TePBr (P3m1) by PET-OMat-S+D3(BJ) (machine-learned potential) → cell volume (Z = 1) 79.76 Å³, volume per atom 26.59 Å³
Ca6Mg2N (Fm-3m) by DFT (PBEsol) → cell volume 1062 Å³, number of atoms in the cell 36
Fe5Pt3Pd2 (P4/mmm) by DFT (PBEsol) → cell volume 133.3 Å³, number of atoms in the cell 10
Lu4S4TeSe (C2/m) by rev-vdW-DF2 → cell volume 526.4 Å³, number of atoms in the cell 20
CaZn2IrO6 (C2/c) by r2SCAN meta-GGA → cell volume (Z = 4) 489.6 Å³
Mo5Fe (C2/m) by r2SCAN meta-GGA → cell volume (12 atoms) 182.0 Å³
SrCd2As2 (P-3m1) by TPSS → cell volume (Z = 1) 130.8 Å³, volume per atom 26.16 Å³
Pb3STeSe (C2/m) by MACE-MPA-0 (machine-learned potential) → cell volume 744.0 Å³, number of atoms in the cell 24
Ti5S8 (C2/m) by DFT (PBE) → cell volume (26 atoms) 474.6 Å³
La3InC (Pm-3m) by r2SCAN meta-GGA → cell volume (Z = 1) 144.9 Å³, volume per atom 28.98 Å³
titanium tin carbide MAX phase by revPBE → cell volume 122.4 Å³, number of atoms in the cell 8
AgB (I4/mmm) by rev-vdW-DF2 → cell volume 114.9 Å³, number of atoms in the cell 8
NiFe (P4/mmm) by DFT (PBE) → cell volume 67.90 Å³, number of formula units Z 3
SrInON (Pca21) by HSE06 hybrid DFT → cell volume 290.4 Å³, number of atoms in the cell 16
Ba2IrBiO6 (P-1) by HSEsol (remark: doubtful) → cell volume 148.0 Å³, number of atoms in the cell 10, volume per atom 14.80 Å³
Sr2Zn2In2GaSn3 (C2) by N12 → cell volume 506.0 Å³, number of formula units Z 2